r2SCAN+rVV10 gives a two-dimensional structure of hexagonal graphite (C) (1 layer) a cleavage energy of 0.4 J/m².

rev-vdW-DF2 gives a two-dimensional structure of 2H-WTe₂ (2 layers) a cleavage energy of 0.4 J/m².

PBE+D3(BJ) predicts that a two-dimensional structure of Y₂BNBr₂ [Cm] (1 layer) has a cleavage energy of 0.3 J/m².

DFT-LDA predicts that a two-dimensional structure of ZrTiN₂Cl₂ [P2/m] (2 layers) (remark: doubtful: it includes the strain energy of another functional's geometry) has a cleavage energy of 0.2 J/m².

PET-OMAD-S+D3(BJ) (machine-learned potential) predicts that a sheet of Bi2S3 [R-3m] (3 layers) has a cleavage energy of 0.6 J/m².

PBE+D3(BJ) predicts that a two-dimensional structure of Sc₂Sb₂S₃Te₃ [Cm] (2 layers) has a cleavage energy of 0.4 J/m².

PBE+D3(BJ) predicts that a two-dimensional structure of Bi₂Sb₂Se₃Te₃ [Pm] (1 layer) has a cleavage energy of 0.4 J/m².

rVV10 predicts that a two-dimensional structure of 3R-MoSSe [R3m] (3 layers) has a cleavage energy of 0.5 J/m².